Computed values

| Compound | Space group | Case | Method | Remark | Result |
|---|---|---|---|---|---|
| Ba2CaSnSe4 | P2/m, #10 | - | r2SCAN+SOC | - | undoped conductivity over relaxation time (best conducting, 900 K) 0.00025 ×10¹⁸ per Ω m s; undoped conductivity over relaxation time (second, 900 K) 0.00024 ×10¹⁸ per Ω m s; undoped conductivity over relaxation time (third, 900 K) 0.00019 ×10¹⁸ per Ω m s |
| C4H8Cl2O2Sn | P2_1/c, #14 | - | r2SCAN+rVV10 | - | hole mass (along b) 2.8 m_e; hole mass (at 14° from the normal to the bc plane) 6.5 m_e; hole mass (at 14° from c) 15 m_e |
| B1 AlN | - | nitrogen-site silicon (Si_N), defect formation energy minimized over growth conditions | r2SCAN with HSE06 band edges | further charges may be stable | formation energy with Fermi level in mid gap 8.90 eV |
| gamma-BiB3O6 | - | temperature: 300 K | DFT (r2SCAN) | - | cubic forces at classical thermal displacements percent of harmonic 10; four phonon percent of heat carrying phonons scattering 5; tunnelling percent of conductivity 14 |
| RbInThCl6 | P-31c, #163 | - | r2SCAN+rVV10 | - | quadrupole coupling size (In) 52.6 MHz; highest NQR line (In) 8.76 MHz; field gradient Vzz (Th) 9.73 ×10²¹ V/m²; field gradient's asymmetry (Th) 0.00; quadrupole coupling size (Th) 732 MHz; highest NQR line (Th) 220 MHz |
| FeSc2SnO6 | P1, #1 | temperature: 300 K | r2SCAN+U | - | lattice thermal conductivity within one 100 nm grain (a) 5.5 W/(m K); lattice thermal conductivity within one 100 nm grain (b) 5.3 W/(m K); lattice thermal conductivity within one 100 nm grain (c) 5.1 W/(m K) |
| NbMo3 | Immm, #71 | - | MACE-MPA-0 (machine-learned potential) | without LO-TO splitting | top optical phonon 264 cm-1 |
| YZnInSe3 | Cmcm | - | r2SCAN+rVV10 | - | nearest neighbours (Zn–Se) 2.43 Å; nearest neighbours (Y–Se) 2.86 Å; nearest neighbours (In–Se) 3.31 Å |